Simulation summary

Task: estimate the r2SCAN+rVV10 result for amorphous 48.9SiO2-23.7Nb2O5-20.1Ta2O5-7.2PbO (mol%) (remark: a learned potential made the glass).
Answer: density 4.60 g cm⁻³

Task: estimate the r2SCAN result for hexagonal CoNbN2 (cobalt niobium nitride) in P63mc.
Answer: density 6.89 g cm⁻³, E_hull (compound itself excluded from the hull) 168 meV atom⁻¹, cohesive energy per atom 5.73 eV per atom and density of states at the Fermi energy 0.17 per eV per atom